Calculated properties

Task: estimate the hybrid DFT (HSE06) result for the (0001) surface of LiErSe2 [R-3m] (ending in half a plane of Li over Se, from the bulk band edges) (remark: 4f levels left out).
Answer: surface electron affinity 2.4 eV

Q: What does hybrid DFT (HSE06) give for W₂Se₃S [R3m, No. 160]?
A: The calculated least direct gap is 1.10 eV.